We ran PBEsol+D3 on KF (Fm-3m, cubic) and found that its cell volume V (8 atoms) is 147.2 Å³ and its volume per atom is 18.41 Å³.
When CdHgTe2 (I-42d) is calculated with vdW-DF3-opt2, the cell volume V is 570.0 Å³ and the number of formula units Z is 4.